Computed values

When K2Pb2O3 (space group I213, no. 199) is calculated with an optimally tuned hybrid (PBE-based), the tuned share of exact exchange at short range is 23.9 % and the spread of the Wannier function that it's tuned on is 4.26 Å².
When ordered V2CS0.5Se0.5 (space group P-6m2, no. 187) is calculated with r²SCAN, the energy of formation is -0.78 eV per atom.